PBEsol+D3(BJ) predicts that MgZnO2 (P4/mmm, No. 123) has an atomic volume of 9 A^3/atom.
PET-MAD-S 1.6 (machine-learned potential) predicts that AlGaN2 (P-4m2, No. 115) has an atomic volume of 11 A^3/atom.